Calculated properties

Calculations on orthorhombic Ca2CuPt2 [Immm, #71] with linear response in r²SCAN yield an electron-phonon mass enhancement parameter λ at the r2SCAN level of 0.21.
With linear response in r²SCAN, we obtain for D03 LaMg3 an electron-phonon mass enhancement parameter λ at the r2SCAN level of 0.29.
Calculations on tetragonal CaCuNiP2 [I-4m2, #119] with linear response in r²SCAN yield an electron-phonon mass enhancement parameter λ at the r2SCAN level of 0.21.